{"formula": "Ca1 Fe1 Ga1 O4", "sg": "Cmcm", "xc": "r2SCAN+U", "heat capacity Cv at 50 K [J/(mol K)]": 18.9, "heat capacity Cv at 100 K [J/(mol K)]": 53.9, "heat capacity Cv at 200 K [J/(mol K)]": 105.7, "heat capacity Cv at 298 K [J/(mol K)]": 133.7, "heat capacity Cv at 600 K [J/(mol K)]": 162.4, "heat capacity Cv at 1000 K [J/(mol K)]": 170.1}
{"formula": "NiAs-type NiBi", "xc": "r2SCAN", "heat capacity Cv at 50 K [J/(mol K)]": 22.6, "heat capacity Cv at 100 K [J/(mol K)]": 39.0, "heat capacity Cv at 200 K [J/(mol K)]": 46.6, "heat capacity Cv at 298 K [J/(mol K)]": 48.4, "heat capacity Cv at 600 K [J/(mol K)]": 49.6, "heat capacity Cv at 1000 K [J/(mol K)]": 49.8}